DFT results

formula & space group & system & method & result \\
\hline
monoclinic Zn$_{4}$S$_{2}$SeTe & Pm & - & DFT (r2SCAN) & calculated band gap 1.46 eV \\
Ni4Cu5 & I4/mmm & - & DFT (r2SCAN) & mean Bader basin volume (Ni) 11.0 Å³; mean Bader basin volume (Cu) 11.0 Å³ \\
triclinic Ag$_{3}$Au$_{7}$Al$_{2}$ & P$\bar{1}$ & - & DFT (r2SCAN) & states at the Fermi level per eV per atom of its element (Ag 4d) 0.044; states at the Fermi level per eV per atom of its element (Au 5d) 0.080; states at the Fermi level per eV per atom of its element (Al 3p) 0.41 \\
Er3Au3Sb4 & I-43d & - & DFT (r2SCAN) & highest phonon frequency 178 cm-1; mean phonon frequency 102 cm-1; Debye temperature of the mean phonon frequency 195 K; widest phonon gap 0 cm-1; zero point energy 18.9 meV/atom; isochoric specific heat at 298 K 0.154 J/(g K) \\
NiPdZnIn & F-43m & - & DFT (r2SCAN) & interband ε2 (0.5 eV) 7.8; interband ε2 (0.75 eV) 3.1; interband ε2 (1 eV) 3.5; interband ε2 (1.25 eV) 6.4; interband ε2 (1.5 eV) 8.9; interband ε2 (2 eV) 9.3 \\
rhombohedral Ta$_{3}$C & R$\bar{3}$m & - & DFT (r2SCAN) & unscreened plasma energy of free electrons 4.14 eV; least unscreened plasma energy over polarisations 2.94 eV; sunlight absorbed by an opaque piece 43 %; daylight through a 10 nm film 25 %; width of hyperbolic range 0.00 eV \\
tetragonal Ca$_{2}$MnPt$_{7}$P$_{3}$ & I$\bar{4}$m2 & - & DFT (r2SCAN) & shear modulus 56.6 GPa; Young's modulus 152 GPa; Poisson ratio 0.34; density 12.1 g/cm³; hydrostatic bulk modulus 163 GPa; universal anisotropy index 0.01 \\
orthorhombic Mg$_{3}$AuSn & Pmma & - & DFT (r2SCAN) & interband ε2 (3 eV) 9.1; interband ε2 (5 eV) 2.6 \\
monoclinic Rb(UO$_{2}$)$_{2}$(C$_{2}$O$_{4}$)$_{2}$(OH)·2H$_{2}$O & P2$_{1}$/m & - & r2SCAN+U & electrons per atom (filled shells, Rb 4p) 6.0; band centre from the valence band top (filled shells, Rb 4p) -8.38 eV; electrons per atom (filled shells, U 6d) 1.7; band centre from the valence band top (filled shells, U 6d) -3.32 eV; electrons per atom (filled shells, U 5f) 2.6; band centre from the valence band top (filled shells, U 5f) -1.66 eV \\
tetragonal ZrVN & P4/nmm & (001) facet & DFT (r2SCAN) & surface energy 1.47 J/m2 \\
Sc5GeSeS4 & C2/m & +2.4% biaxial strain in the (010) plane & r2SCAN+SOC & calculated band gap 0.00 eV \\
tetragonal Sc$_{5}$GeTe$_{4}$ & I4/m & - & DFT (r2SCAN) & elastic constant (C16) 8.3 GPa \\